| Crystal | Space group | Method | Result |
|---|---|---|---|
| Na2Ca3US6 | C2/m | r2SCAN | nearest neighbours (U–S) 2.71 Å; nearest neighbours (Ca–S) 2.79 Å; nearest neighbours (Na–S) 2.88 Å |
| BiGaTe | Cm | r²SCAN+rVV10 | nearest neighbours (Ga–Te) 2.65 Å; nearest neighbours (Bi–Ga) 2.74 Å |